With HSE06, we obtain for neptunium(IV) oxide [Fm-3m, no. 225] a volume of the unit cell of 158.4 Å³ and a number of formula units Z of 4.